Simulation summary

[r²SCAN] TaPd6Ag (P4/mmm): total spin moment = 0.00 μB per formula unit
[r²SCAN] CeRhSn (P-62m): magnetic moment = 0.00 μB/formula unit
[r²SCAN0] Ba24BeHf5O36 (P-1) (remark: the magnetic order is undecided): magnetic moment per formula unit = 2.00 μB
[r²SCAN] delta′-SrSiO3 (P21/c): total spin moment = 0.00 μB/formula unit
[r²SCAN] Ca2NiCuN (P4/mmm): total spin moment per formula unit = 0.00 μB
[PBEsol] ZrNbNi6 (Pmm2): magnetic moment = 0.00 μB per formula unit
[r²SCAN] Cu6FeGeS8 (F-43m): magnetic moment per formula unit = 2.09 μB
[r²SCAN] Gd15MnO24 (C2) (remark: the magnetic order is undecided): magnetic moment per formula unit = 17.00 μB
[r²SCANh] PbZrO3 (Pbam): magnetic moment per formula unit = 0.00 μB
[r²SCAN] LiThCu2P2 (P-3m1): magnetic moment per formula unit = 0.00 μB
[r²SCAN+rVV10] CsAuSnTe3 (C2/m): net moment = 0.00 μB/formula unit
[HLE16] Ca2RuAgO6 (R3): magnetic moment per formula unit = 1.0 μB
[r²SCAN+rVV10] CsNd12Te14 (Pmm2) (remark: 4f moments left out): total magnetic moment per formula unit = 0.00 μ_B
[r²SCAN] ScZrF6 (R-3m): net moment = 0.00 μB/formula unit
[r²SCAN+U] NaCe3Br8 (R-3m): magnetic moment = 5.00 μB per formula unit
[r²SCAN] Sr4CeO6 (R-3c): magnetic moment = 0.00 μB/formula unit
[optB86b-vdW] Ba2Pd (P-3m1): total spin moment per formula unit = 0.00 μB
[r²SCAN+rVV10] U2C2Se (C2/c): total magnetic moment per formula unit = 0.00 μ_B
[r²SCAN] Hf2Bi (P4/nmm): total magnetic moment = 0.00 μB per formula unit
[r²SCAN+rVV10] K2CrTe2 (C2/m): total magnetic moment = 4.0 μB/formula unit
[r²SCAN] RhPdCu2ZnAl3 (P4mm): total spin moment = 0.00 μB per formula unit
[r²SCAN] KBaRuO4 (C2/m): net magnetic moment = 0.00 μB per formula unit
[HSE06] LuNi2TaO6 (R3): magnetic moment = 0.00 μB/formula unit
[r²SCAN] CuInZrSeS2 (Cmcm): magnetic moment = 0.00 μB/formula unit
[HSE06] Sr3ZnFe2O6 (P4/mmm) (remark: another spin order may be lower): magnetic moment = 7.95 μB per formula unit
[r²SCAN] ThPtSn (F-43m): net moment per formula unit = 0.00 μB
[HSE06] RhNi7 (Fm-3m): total spin moment = 7.51 μB per formula unit
[r²SCAN+rVV10] NaZnIn2S4 (R-3m): magnetic moment = 0.00 μB per formula unit
[r²SCAN] Mg9Al (P-6m2): total magnetic moment = 0.00 μB per formula unit
[PBEsol+SOC] CaMnCl4 (P2/m) (remark: other calculations of this phase find no net moment): total moment μ_tot = 5.00 μB per formula unit
[r²SCAN] Sr2Au3Sb (Imm2): magnetic moment per formula unit = 0.00 μB
[r²SCAN] LaCd2SbO6 (Pc): net moment = 0.00 μB/formula unit